orthorhombic lead bromochloride (space group Pnma, #62) | r2SCAN+rVV10 | elastic modulus c$_{11}$: 55.3 GPa | elastic modulus c$_{12}$: 30.9 GPa | elastic modulus c$_{13}$: 22.1 GPa | elastic modulus c$_{22}$: 49.9 GPa | elastic modulus c$_{23}$: 26.2 GPa | elastic modulus c$_{33}$: 56.5 GPa
rhombohedral TiCr$_{2}$MnO$_{6}$ (space group R3, #146) | r2SCAN+U and HSE06 | elastic modulus c$_{11}$: 343 GPa | elastic modulus c$_{12}$: 162 GPa | elastic modulus c$_{13}$: 144 GPa | elastic modulus c$_{33}$: 298 GPa | elastic modulus c$_{44}$: 98.6 GPa | elastic modulus c$_{14}$: -3.2 GPa
orthorhombic hafnium diarsenide (space group Pnma, #62) | DFT-r2SCAN | elastic modulus c$_{11}$: 217 GPa | elastic modulus c$_{12}$: 84.9 GPa | elastic modulus c$_{13}$: 65.1 GPa | elastic modulus c$_{22}$: 206 GPa | elastic modulus c$_{23}$: 65.2 GPa | elastic modulus c$_{33}$: 241 GPa
orthorhombic RuMg$_{2}$H$_{4}$ (space group Cmcm, #63) | DFT-r2SCAN | elastic modulus c$_{44}$: 57.0 GPa | elastic modulus c$_{55}$: 47.7 GPa | elastic modulus c$_{66}$: 55.8 GPa
ScTiN2 (space group R-3m) | DFT-r2SCAN | elastic modulus c$_{11}$: 507 GPa | elastic modulus c$_{12}$: 123 GPa | elastic modulus c$_{13}$: 129 GPa | elastic modulus c$_{33}$: 513 GPa | elastic modulus c$_{44}$: 195 GPa | elastic modulus c$_{14}$: 3.5 GPa
Ca3WO6 (space group C2/m) | DFT-r2SCAN | elastic modulus c$_{11}$: 235 GPa | elastic modulus c$_{12}$: 52.8 GPa | elastic modulus c$_{13}$: 89.6 GPa | elastic modulus c$_{22}$: 219 GPa | elastic modulus c$_{23}$: 107 GPa | elastic modulus c$_{33}$: 234 GPa
orthorhombic AlTiB$_{4}$ (space group Immm, #71) | DFT-r2SCAN | elastic modulus c$_{11}$: 615 GPa | elastic modulus c$_{12}$: 105 GPa | elastic modulus c$_{13}$: 50.4 GPa | elastic modulus c$_{22}$: 601 GPa | elastic modulus c$_{23}$: 85.9 GPa | elastic modulus c$_{33}$: 382 GPa
orthorhombic Pt$_{2}$Fe (space group Immm, #71) | DFT-r2SCAN | elastic modulus c$_{44}$: 115 GPa | elastic modulus c$_{55}$: 53.7 GPa | elastic modulus c$_{66}$: 114 GPa
orthorhombic Cr$_{2}$BiSbO$_{8}$ (space group Cmmm, #65) | r2SCAN+U | elastic modulus c$_{11}$: 469 GPa | elastic modulus c$_{12}$: 16.1 GPa | elastic modulus c$_{13}$: 134 GPa | elastic modulus c$_{22}$: 392 GPa | elastic modulus c$_{23}$: 145 GPa | elastic modulus c$_{33}$: 428 GPa
monoclinic gallium(III) telluride (space group P2$_{1}$/c, #14) | r2SCAN+rVV10 | elastic modulus c$_{11}$: 61.0 GPa | elastic modulus c$_{12}$: 13.8 GPa | elastic modulus c$_{13}$: 7.1 GPa | elastic modulus c$_{22}$: 28.9 GPa | elastic modulus c$_{23}$: 12.0 GPa | elastic modulus c$_{33}$: 25.7 GPa
orthorhombic Hf$_{3}$C$_{2}$N (space group Immm, #71) | DFT-r2SCAN | elastic modulus c$_{44}$: 198 GPa | elastic modulus c$_{55}$: 216 GPa | elastic modulus c$_{66}$: 200 GPa
rhombohedral VAlMg$_{2}$O$_{6}$ (space group R3, #146) | DFT-r2SCAN | elastic modulus c$_{15}$: 4.5 GPa
monoclinic La$_{6}$P$_{3}$TeSe$_{2}$ (space group C2/m, #12) | r2SCAN+rVV10 | elastic modulus c$_{11}$: 163 GPa | elastic modulus c$_{12}$: 25.3 GPa | elastic modulus c$_{13}$: 31.0 GPa | elastic modulus c$_{22}$: 127 GPa | elastic modulus c$_{23}$: 69.6 GPa | elastic modulus c$_{33}$: 120 GPa
rhombohedral cadmium bromide (space group R$\bar{3}$m, #166) | r2SCAN+rVV10 | elastic modulus c$_{11}$: 52.9 GPa | elastic modulus c$_{12}$: 20.2 GPa | elastic modulus c$_{13}$: 10.4 GPa | elastic modulus c$_{33}$: 23.9 GPa | elastic modulus c$_{44}$: 6.3 GPa | elastic modulus c$_{14}$: -1.7 GPa
ZrNbCr4 (space group F-43m) | DFT-r2SCAN | elastic modulus c$_{11}$: 299 GPa | elastic modulus c$_{12}$: 175 GPa | elastic modulus c$_{44}$: 79.5 GPa
cubic InAgNiMg (space group F$\bar{4}$3m, #216) | DFT-r2SCAN | elastic modulus c$_{11}$: 117 GPa | elastic modulus c$_{12}$: 90.4 GPa | elastic modulus c$_{44}$: 61.0 GPa
Ca6Ag2N (space group P21/c) | DFT-r2SCAN | elastic modulus c$_{46}$: -1.0 GPa
orthorhombic DyCr₆Ge₆ (dysprosium chromium germanide) (space group Amm2, #38) | DFT-r2SCAN | elastic modulus c$_{44}$: 79.8 GPa | elastic modulus c$_{55}$: 85.6 GPa | elastic modulus c$_{66}$: 86.3 GPa
monoclinic ordered ScPdGa$_{1.5}$Al$_{0.5}$ (space group Cm, #8) | DFT-r2SCAN | elastic modulus c$_{44}$: 87.0 GPa | elastic modulus c$_{55}$: 68.8 GPa | elastic modulus c$_{66}$: 40.9 GPa | elastic modulus c$_{15}$: -1.4 GPa | elastic modulus c$_{25}$: 2.8 GPa | elastic modulus c$_{35}$: 1.1 GPa
monoclinic GaIr$_{2}$La$_{2}$ (space group C2/c, #15) | DFT-r2SCAN | elastic modulus c$_{46}$: 0.0 GPa
tetragonal InGe$_{2}$NbO$_{8}$ (space group I$\bar{4}$m2, #119) | DFT-r2SCAN | elastic modulus c$_{11}$: 365 GPa | elastic modulus c$_{12}$: 94.1 GPa | elastic modulus c$_{13}$: 149 GPa | elastic modulus c$_{33}$: 445 GPa | elastic modulus c$_{44}$: 76.1 GPa | elastic modulus c$_{66}$: 41.7 GPa
hexagonal Al$_{3}$AuRhNiZr$_{3}$ (space group P$\bar{6}$, #174) | DFT-r2SCAN | elastic modulus c$_{11}$: 241 GPa | elastic modulus c$_{12}$: 86.0 GPa | elastic modulus c$_{13}$: 123 GPa | elastic modulus c$_{33}$: 203 GPa | elastic modulus c$_{44}$: 96.2 GPa
orthorhombic Mn$_{2}$Lu (space group Cmcm, #63) | DFT-r2SCAN | elastic modulus c$_{44}$: 47.7 GPa | elastic modulus c$_{55}$: 50.3 GPa | elastic modulus c$_{66}$: 49.9 GPa
CaCr3O(PO4)3 (space group P21/m) | r2SCAN+U | elastic modulus c$_{44}$: 41.7 GPa | elastic modulus c$_{55}$: 51.4 GPa | elastic modulus c$_{66}$: 65.4 GPa | elastic modulus c$_{15}$: -8.9 GPa | elastic modulus c$_{25}$: -4.4 GPa | elastic modulus c$_{35}$: -1.1 GPa